NdHg (Pm-3m) was studied in r²SCAN (remark: doubtful: the cells may be in different spin or electronic states, so their differences needn't come from the stated change), where its net moment equals 3.82 μB/formula unit.